Computed values

| Crystal | Functional | Remark | p-type barrier height [eV] |
|---|---|---|---|
| interface between crystalline Ir and Al<sub>2</sub>O<sub>3</sub>, interfacial oxygen 7 nm⁻² | r2SCAN with HSE06 band edges | a learned potential made the glass; doubtful | 2.225 |